Q: What does HSE06+BSE give for CaZrSiGeO<sub>7</sub> (#1) ((001) plane strained biaxially by -1.6%)?
A: The binding energy of the first direct exciton is 1.003 eV, the lowest bright exciton energy is 5.555 eV and the n<sub>BSE</sub>(589 nm) is 1.916.

Q: What does HSE06+BSE give for Mg2SiO4 (P-3m1)?
A: The binding energy of the first direct exciton is 0.751 eV and the n<sub>BSE</sub>(589 nm) is 1.719.
Measurements on Mg2SiO4 (forsterite) find a refractive index of 1.67 (at 589 nm, single value for birefringent crystal).

Task: estimate the HSE06+BSE result for BiPO<sub>4</sub> (#63) (at 4 GPa).
Answer: binding energy of the first direct exciton 0.509 eV, lowest bright exciton energy 5.005 eV and n<sub>BSE</sub>(589 nm) 2.153

Q: What does HSE06+BSE give for a 2D form of GeS (#156) (2-layer-thick film)?
A: The binding energy of the first direct exciton is 0.541 eV and the lowest bright exciton energy is 1.944 eV.

Q: What does HSE06+BSE give for RbKH<sub>2</sub>S<sub>2</sub>O<sub>6</sub> (#1) (under uniaxial strain of +1.5% in the [001] direction)?
A: The binding energy of the first direct exciton is 2.294 eV, the lowest bright exciton energy is 4.365 eV and the n<sub>BSE</sub>(589 nm) is 1.679.

Q: What does G0W0+BSE give for Rb<sub>4</sub>HfS<sub>4</sub> (#121)?
A: The binding energy of the first direct exciton is 1.151 eV, the lowest bright exciton energy is 3.445 eV and the n<sub>BSE</sub>(589 nm) is 1.762.

Task: estimate the HSE06+BSE result for AlTaO<sub>4</sub> (#13).
Answer: binding energy of the first direct exciton 0.762 eV, lowest bright exciton energy 4.828 eV and n<sub>BSE</sub>(589 nm) 2.198

Task: estimate the HSE06+BSE result for scheelite-type YVO<sub>4</sub> (#88).
Answer: binding energy of the first direct exciton 1.272 eV, lowest bright exciton energy 3.499 eV and n<sub>BSE</sub>(589 nm) 2.216
In the lab, YVO4 (tetragonal, I41/amd) shows a refractive index of 2.1 (single crystal, average index).

Q: What does HSE06+BSE give for C<sub>6</sub>H<sub>8</sub>O<sub>4</sub> (#1)?
A: The binding energy of the first direct exciton is 2.330 eV and the lowest bright exciton energy is 3.372 eV.

Task: estimate the HSE06+BSE result for K<sub>2</sub>AlH<sub>5</sub> (#123).
Answer: binding energy of the first direct exciton 0.858 eV and n<sub>BSE</sub>(589 nm) 1.932

Q: What does HSE06+BSE give for hexagonal LiO (P63/mmc) (+1.6% biaxial strain in the (0001) plane)?
A: The binding energy of the first direct exciton is 2.568 eV and the lowest bright exciton energy is 3.598 eV.

Q: What does HSE06+BSE give for BCl (#137) (at 1 GPa)?
A: The binding energy of the first direct exciton is 2.199 eV and the lowest bright exciton energy is 3.295 eV.

Q: What does HSE06+BSE give for LuScTa<sub>2</sub>O<sub>8</sub> (#3) (remark: doubtful)?
A: The binding energy of the first direct exciton is 0.715 eV and the n<sub>BSE</sub>(589 nm) is 2.224.